Calculated properties

Task: estimate the r2SCAN result for Sn₂Au₄Y in R3̄m.
Answer: Y 4d orbital occupancy per atom 2.1, mean energy of the filled yttrium 4d states measured from the Fermi level -2.86 eV, Au 5d orbital occupancy per atom 9.7, mean energy of the filled gold 5d states measured from the Fermi level -4.76 eV, Sn 5s orbital occupancy per atom 1.5 and mean energy of the filled tin 5s states measured from the Fermi level -7.88 eV

Q: What does r²SCAN+rVV10 give for Cd₂SbP₂I in C2/c?
A: The I 5p orbital occupancy per atom is 5.6 and the DOS-weighted average of E − E_VBM over occupied I 5p states is -2.26 eV.

Q: What does r2SCAN give for Sn₃Rh₉Zr₃Si₂ in P6̄2m?
A: The Zr 4d orbital occupancy per atom is 2.8, the mean energy of the filled zirconium 4d states measured from the Fermi level is -3.04 eV, the Rh 4d orbital occupancy per atom is 8.4, the mean energy of the filled rhodium 4d states measured from the Fermi level is -3.12 eV, the Sn 5s orbital occupancy per atom is 1.3 and the mean energy of the filled tin 5s states measured from the Fermi level is -8.61 eV.

Q: What does r²SCAN+rVV10 give for C₂H₆O₆P₂Pu in P2₁/c?
A: The Pu 6d orbital occupancy per atom is 1.4, the DOS-weighted average of E − E_VBM over occupied Pu 6d states is -4.29 eV, the Pu 5f orbital occupancy per atom is 4.7, the DOS-weighted average of E − E_VBM over occupied Pu 5f states is -1.01 eV, the H 1s orbital occupancy per atom is 0.6 and the DOS-weighted average of E − E_VBM over occupied H 1s states is -4.63 eV.